Computed values

Calculations on Rb3SeS2 in P-62m, no. 189 with r2SCAN's bands fitted to HSE06's (with spin-orbit coupling) yield a bandgap of the input band structure (HSE06 with SOC) of 2.01 eV. Calculations on NaCuIn2Te4 in I-4, no. 82 (temperature: 600, bands: hse06, carriers: holes, doping: 19) with r2SCAN's bands fitted to HSE06's (with spin-orbit coupling) yield a bandgap of the input band structure (HSE06 with SOC) of 1.04 eV. Calculations on Ca2GeO4 in Pnma with r2SCAN's bands fitted to HSE06's (with spin-orbit coupling) yield a bandgap of the input band structure (HSE06 with SOC) of 5.46 eV. With r2SCAN's bands fitted to HSE06's (with spin-orbit coupling), we obtain for Ga2Se5 in Pnn2, no. 34 (temperature: 900, bands: hse06, carriers: holes, doping: 19) a bandgap of the input band structure (HSE06 with SOC) of 1.99 eV.